DFT results

compound	space group	functional	shear modulus [GPa]	Young's modulus [GPa]
LiAcSi	P63/mmc	r2SCAN	40.2	96